First-principles data

rVV10 gives SnBeSeTe (P63mc, no. 186) a conventional cell volume (Z = 2) of 221.1 Å³.

r²SCAN gives MgCdC2N4 (R-3m) a conventional cell volume (hexagonal axes, 24 atoms) of 289.9 Å³.

r²SCAN gives Ba6PdPtAu (P-31c, no. 163) a conventional cell volume of 820.6 Å³ and a number of atoms in the cell of 18.

LDA predicts that ordered Sc0.75Al0.25N (Pmmm, no. 47) has a conventional cell volume of 82.06 Å³ and a number of atoms in the cell of 8.

PBEsol gives K2Li4BiAs (Pmm2) a conventional cell volume of 204.6 Å³ and a number of formula units Z of 1.

r²SCAN gives Ca2Y3S6 (C2/m, no. 12) a conventional cell volume (Z = 2) of 527.3 Å³.

PET-MAD-S 1.6 (machine-learned potential) predicts that C14H18Br2I2N2 (P-1) has a conventional cell volume (Z = 1) of 509.5 Å³.

PBE0 gives monoclinic hafnium dioxide a conventional cell volume (Z = 4) of 138.7 Å³.

BLYP predicts that WCoCu (P3112, no. 151) has a conventional cell volume (9 atoms) of 120.0 Å³.

PET-OMAD-S (machine-learned potential) gives Ruddlesden-Popper Sr2SnO4 (I4/mmm) a conventional cell volume of 206.2 Å³, a number of formula units Z of 2 and a volume per atom of 14.73 Å³.

revPBE+D3 gives zinc blende cuprous chloride a conventional cell volume (8 atoms) of 150.4 Å³.

PET-OMat-S (machine-learned potential) predicts that ZnTe (P42/mnm) has a conventional cell volume (8 atoms) of 249.3 Å³.

HISS predicts that BaZnGa (C2/m) (remark: doubtful: it relaxed to a cell whose proportions differ from the given one's by over 8%) has a conventional cell volume (Z = 4) of 325.6 Å³ and a volume per atom of 27.13 Å³.

AM05 gives Eu2ZnGe2OS6 (P-421m, no. 113) a conventional cell volume (Z = 2) of 525.6 Å³.

GFN1-xTB (tight binding) gives Ge3C (C2/m, no. 12) a conventional cell volume (Z = 4) of 287.1 Å³.

r²SCAN predicts that D022 TaPd3 has a conventional cell volume (Z = 2) of 121.4 Å³ and a volume per atom of 15.18 Å³.